DFT results

formula, symmetry, method, result
In3NPAs, P3m1, RPBE, volume of the conventional unit cell (6 atoms) 150.0 Å³
La5Pt4Au, Immm, r2SCAN meta-GGA, volume of the conventional unit cell 552.8 Å³; number of atoms in the cell 20; volume per atom 27.64 Å³
Ca2LaSnN, P4/mmm, r2SCAN meta-GGA, volume of the conventional unit cell 122.8 Å³; number of atoms in the cell 5
Mg3Te2Se, Immm, DFT-LDA, volume of the conventional unit cell (Z = 2) 287.4 Å³
Ca8Si11, Imm2, r2SCAN meta-GGA, volume of the conventional unit cell 850.4 Å³; number of formula units Z 2
ZnCd5W2N8, P1, PET-OMat-S (machine-learned potential), volume of the conventional unit cell 244.0 Å³; number of formula units Z 1; volume per atom 15.25 Å³
Mg2Hg2Se3Te, R3m, DFT (PBEsol), volume of the conventional unit cell (hexagonal axes) 697.4 Å³; number of formula units Z 3
gamma-VH2, -, PET-OMat-S (machine-learned potential), volume of the conventional unit cell (Z = 4) 74.80 Å³
LiPCl6, R-3, r2SCAN+rVV10, "volume of the conventional unit cell (hexagonal axes, Z = 3) 501.4 Å³; volume per atom 20.89 Å³"
La2Th3, Immm, r2SCAN+rVV10, volume of the conventional unit cell 328.5 Å³; number of atoms in the cell 10
colquiriite LiCaAlF6, -, DFT (PBE), volume of the conventional unit cell (18 atoms) 218.1 Å³; volume per atom 12.12 Å³
Ti7Pd9Sb9, C2, DFT (PBEsol), volume of the conventional unit cell 1028 Å³; number of formula units Z 2